At the r²SCAN+D3(BJ) level, Sb2Ga2SSe5 in Cm shows a cell volume V of 485.9 Å³ and a number of formula units Z of 2.

At the r²SCAN level, TiMnCo in Imma shows a volume of the conventional unit cell (12 atoms) of 162.4 Å³.

At the r²SCAN level, V2IrB2 in Pnnm shows a unit cell volume of 202.4 Å³, a number of formula units Z of 4 and a volume per atom of 10.12 Å³.

At the r²SCAN+U level, MnFeO2(OH)2 in Fdd2 shows a unit-cell volume of 534.4 Å³ and a number of formula units Z of 8.

At the GGA-PBEsol level, In2PSb in P-4m2 shows a cell volume V of 94.29 Å³, a number of atoms in the cell of 4 and a volume per atom of 23.57 Å³.

At the r²SCAN+rVV10 level, Li2MgPaTe4 in P2/m shows a unit cell volume (Z = 1) of 219.7 Å³ and a volume per atom of 27.46 Å³.

According to GGA-PBEsol, Sr2Bi2O5 in P21/c has a unit cell volume of 304.5 Å³, a number of formula units Z of 2 and a volume per atom of 16.92 Å³.

According to r²SCAN+rVV10, Rb2HgCdBr6 in C2/m has a unit cell volume of 650.0 Å³ and a number of atoms in the cell of 20.

According to r²SCAN, CsIr4Al2As2 in P4/mmm has a unit-cell volume (Z = 1) of 174.3 Å³ and a volume per atom of 19.37 Å³.

At the GGA-PBE level, AgCu2Sn in Pm shows a cell volume V (8 atoms) of 130.8 Å³.

According to r²SCAN+rVV10, TiNb2Se6 in P-3m1 has a cell volume V (9 atoms) of 199.7 Å³.

At the r²SCAN level, TiW6 in Fmmm shows a unit cell volume (Z = 4) of 447.7 Å³.

According to GGA-PBEsol, CuRuSi2 in P4/mmm has a volume of the unit cell (Z = 3) of 151.3 Å³.

According to r²SCAN, Na2BaSiO4 in P213 has a unit-cell volume of 435.5 Å³, a number of atoms in the cell of 32 and a volume per atom of 13.61 Å³.

At the vdW-DF3-opt2 level, Ag3AuS2 in R32 shows a cell volume V (hexagonal axes) of 420.4 Å³ and a number of formula units Z of 3.

At the r²SCAN+rVV10 level, C21H14N2O in P21 shows a unit cell volume of 742.5 Å³, a number of formula units Z of 2 and a volume per atom of 9.770 Å³.

At the r²SCAN level, Ba2Ir2Al7Tl in P2/m shows a volume of the conventional unit cell of 269.6 Å³ and a number of atoms in the cell of 12.

According to HSE, MgSiF6 in Fm-3m has a volume of the conventional unit cell of 394.6 Å³ and a number of formula units Z of 4.

According to PBE0, Na2In2SiS6 in Cc has a unit-cell volume of 1123 Å³, a number of formula units Z of 4 and a volume per atom of 25.53 Å³.

At the r²SCAN level, BaCdPt2In in F222 shows a unit cell volume of 480.6 Å³ and a number of atoms in the cell of 20.

At the GGA-PBEsol level, CSi7 in Amm2 shows a unit cell volume of 276.8 Å³, a number of formula units Z of 2 and a volume per atom of 17.30 Å³.

According to HSE, anatase-type SnO2 in I41/amd has a unit cell volume (12 atoms) of 162.3 Å³.

According to GGA-PBE, NaHfMnH6 in F-43m has a unit cell volume (36 atoms) of 276.5 Å³.

According to GGA-PBEsol, InP3N4 in Cm has a cell volume V of 214.7 Å³ and a number of atoms in the cell of 16.